Computed values

When Ge2Li4N6Sr3 (C2/m) is calculated with BEEF-vdW, the unit cell volume is 398.6 Å³ and the number of atoms in the cell is 30.

We ran SevenNet-0 (machine-learned potential) on CsLiTeCl6 (P312) and found that its unit cell volume is 305.0 Å³, its number of atoms in the cell is 9 and its volume per atom is 33.89 Å³.

We ran PET-MAD-S 1.6 (machine-learned potential) on Ca2AgPb intermetallic (Amm2) and found that its unit cell volume is 231.4 Å³, its number of atoms in the cell is 8 and its volume per atom is 28.92 Å³.

When YbNi4Zn intermetallic (F-43m) is calculated with PBEsol (remark: doubtful), the unit cell volume (24 atoms) is 310.6 Å³.

When tin selenide (SnSe) (Ama2) is calculated with r2SCAN, the unit cell volume is 226.8 Å³ and the number of formula units Z is 4.

When aluminum metaborate (AlB3O6) (P-1) is calculated with r2SCAN+rVV10, the unit cell volume is 365.6 Å³ and the number of atoms in the cell is 40.

When ordered Ba0.5Sr0.5TiO3 (Fm-3m) is calculated with PBE, the unit cell volume (40 atoms) is 506.0 Å³ and the volume per atom is 12.65 Å³.

When Ac4Ag4O4S3Se (I4mm) is calculated with r2SCAN, the unit cell volume (Z = 2) is 652.8 Å³ and the volume per atom is 20.40 Å³.